{"compound": "Zn3BeS4", "space_group": "#215", "method": "HSEsol", "conventional cell volume (Z = 1) [Å³]": 143.0}
{"compound": "La2Fe25P12", "space_group": "Pbam", "method": "DFT (r2SCAN)", "conventional cell volume [Å³]": 977.3, "number of atoms in the cell": 78}
{"compound": "TiLi2N2", "space_group": "#164", "method": "DFT (r2SCAN)", "conventional cell volume [Å³]": 43.70, "number of atoms in the cell": 5, "volume per atom [Å³]": 8.740}
{"compound": "Pb2GeTe2F2", "space_group": "#115", "method": "LC-ωPBE", "conventional cell volume [Å³]": 178.3, "number of atoms in the cell": 7}
{"compound": "Ag5Lu", "space_group": "#12", "method": "hybrid DFT (HSE06)", "conventional cell volume (Z = 2) [Å³]": 230.1}
{"compound": "Cu3Sr2O5", "space_group": "#71", "method": "MACE-MPA-0 (machine-learned potential)", "conventional cell volume (Z = 2) [Å³]": 254.8, "volume per atom [Å³]": 12.74}
{"compound": "As4SeS3Cl4", "space_group": "#8", "method": "HSE06+D3(BJ)", "conventional cell volume (Z = 2) [Å³]": 572.3}
{"compound": "AlBP2", "space_group": "#12", "method": "DFT (PBEsol)", "conventional cell volume [Å³]": 248.8, "number of atoms in the cell": 16}
{"compound": "RhMgNa2F8", "space_group": "#65", "method": "DFT (r2SCAN)", "conventional cell volume [Å³]": 313.4, "number of formula units Z": 2}
{"compound": "PbSnRb4As4", "space_group": "#23", "method": "r2SCAN+rVV10", "conventional cell volume (20 atoms) [Å³]": 736.9}
{"compound": "ScZnIn2", "space_group": "P4/mmm", "method": "DFT (PBEsol)", "conventional cell volume (4 atoms) [Å³]": 78.90}
{"compound": "TiTl2F6", "space_group": "#164", "method": "SevenNet-0 (machine-learned potential)", "conventional cell volume [Å³]": 157.1, "number of atoms in the cell": 9, "volume per atom [Å³]": 17.45}